BaSrCd2Cr4O16 in #115
functional: DFT (r2SCAN)
unit-cell volume: 354.8 Å³
number of formula units Z: 1

CoFe8Pd3 in #10
functional: DFT (PBEsol)
cell volume: 146.9 Å³
number of formula units Z: 1

Ba3SSe2 in #71
functional: DFT (PBEsol)
unit-cell volume: 407.5 Å³
number of formula units Z: 2
volume per atom: 33.96 Å³

2H-CrS2
functional: rVV10
unit cell volume (Z = 2): 100.8 Å³
volume per atom: 16.81 Å³

Hf2CoAl8 in P4/mmm
functional: DFT (r2SCAN)
unit-cell volume: 177.2 Å³
number of formula units Z: 1

diamond-cubic Ge in Fd-3m
functional: DFT (PBEsol)
unit-cell volume: 183.9 Å³
number of atoms in the cell: 8

MgGa2SiN4 in #121
functional: hybrid DFT (HSE06)
unit-cell volume (16 atoms): 174.9 Å³

transjordanite (Ni2P)
functional: PW91
conventional cell volume: 101.6 Å³
number of formula units Z: 3

tetragonal SrTiO3
functional: CHGNet 0.3.0+D3(BJ) (machine-learned potential)
unit cell volume (20 atoms): 239.9 Å³

Bi4O4I3Cl in Amm2
functional: r2SCAN+rVV10
unit cell volume: 564.0 Å³
number of formula units Z: 2
volume per atom: 23.50 Å³

Na3Li5Se4 in P-43m
functional: r2SCAN+D3(BJ)
unit cell volume: 246.8 Å³
number of atoms in the cell: 12

rock-salt BeO
functional: r2SCAN0
unit cell volume (8 atoms): 46.48 Å³